Computed values

We ran r²SCAN+U on CdCo2F6 (P-31m) and found that its vibrational entropy at 50 K is 18.0 J/(mol K), its vibrational entropy at 100 K is 63.9 J/(mol K), its vibrational entropy at 200 K is 156.6 J/(mol K), its vibrational entropy at 298 K is 229.5 J/(mol K), its vibrational entropy at 600 K is 374.4 J/(mol K) and its vibrational entropy at 1000 K is 486.0 J/(mol K).

When GeSi3 (P2/m) is calculated with r²SCAN, the lowest zone-center optical phonon frequency (negative if imaginary) is 85.61 1/cm, the isotropically averaged linear thermal expansion coefficient (TEC) at 300 K is 3.851 ppm/K, the mean Gruneisen parameter ⟨γ⟩ (300 K) is 0.635, the heat capacity Cp at 300 K is 82.56 J/(mol K) and the entropy at 298.15 K is 84.88 J/(mol K).

When CoMn (P3m1) (+2.4% biaxial strain in the (10-10) plane) is calculated with PBEsol+DMFT, the γ is 14.582 mJ/(mol K²).

We ran r²SCAN+rVV10 on MoTe2 (molybdenum telluride) (P-6m2) and found that its vibrational entropy at 50 K is 12.3 J/(mol K), its vibrational entropy at 100 K is 37.5 J/(mol K), its vibrational entropy at 200 K is 78.3 J/(mol K), its vibrational entropy at 298 K is 105.6 J/(mol K), its vibrational entropy at 600 K is 156.6 J/(mol K) and its vibrational entropy at 1000 K is 194.4 J/(mol K). When MoTe2 (P63/mmc) is measured, the standard entropy is 115.27 J/(mol K).

When MgHgTe2 (magnesium mercury telluride) (Pmn21) is calculated with r²SCAN+rVV10, the vibrational entropy at 50 K is 47.2 J/(mol K), the vibrational entropy at 100 K is 90.4 J/(mol K), the vibrational entropy at 200 K is 148.8 J/(mol K), the vibrational entropy at 298 K is 186.4 J/(mol K), the vibrational entropy at 600 K is 254.8 J/(mol K) and the vibrational entropy at 1000 K is 305.2 J/(mol K).

When MgCoAs (magnesium cobalt arsenide) (Pnma) is calculated with r²SCAN, the E above hull is 131 meV atom⁻¹, the cohesion energy is 3.46 eV per atom, the total DOS at the Fermi energy is 0.46 per eV per atom, the band-structure Sommerfeld coefficient γ_band is 3.21 mJ/(mol K²) and the D_calc is 5.97 g/cc.

When LaRh2O6 (P-31m) is calculated with r²SCAN, the vibrational entropy at 50 K is 17.1 J/(mol K), the vibrational entropy at 100 K is 52.2 J/(mol K), the vibrational entropy at 200 K is 123.3 J/(mol K), the vibrational entropy at 298 K is 186.3 J/(mol K), the vibrational entropy at 600 K is 322.2 J/(mol K) and the vibrational entropy at 1000 K is 432.0 J/(mol K).

When MgTi2Mo intermetallic (P4/mmm) is calculated with r²SCAN, the E above hull is 49 meV atom⁻¹, the cohesion energy is 4.19 eV per atom, the total DOS at the Fermi energy is 0.88 per eV per atom, the band-structure Sommerfeld coefficient γ_band is 8.28 mJ/(mol K²) and the D_calc is 5.06 g/cc.